Computed values

crystal; symmetry; theory; in-plane (ab) hole effective mass [m_e]; effective hole mass along the crystallographic c axis [m_e]
CsCaIrCl6; P312; r2SCAN+rVV10; 8.2; 20
ordered Cs1.5Rb0.5MoS4; No. 164; r2SCAN+rVV10; 2.2; 11